DFT results

With derived from the RPA on formation and cohesion (on PBEsol's orbitals), we obtain for rhombohedral Pt3Pb2Se2 (R-3m) a RPA formation energy per Se atom of -1.08 eV.